First-principles data

Task: estimate the DFT (PBEsol) result for Mg6RhCd2 [P-62m].
Answer: resistivity at 300 K of a square wire 8 nm wide 22.7 μΩ cm